First-principles data

ordered K0.25Li0.75NiF3 (Im-3, No. 204) was studied in r2SCAN+U, where its Neel temperature equals 83 K, its mean field temperature equals 115 K, its Curie Weiss temperature equals -116 K, its magnon bandwidth equals 30 meV and its fastest magnon speed equals 9.9 km/s.